DFT results

Pd5HgP (001) (P4/mmm)
functional: learned potential, on a structure that it relaxed and DFT didn't
adsorption energy of OH by a learned potential, on a structure that it relaxed and DFT didn't: 0.59 eV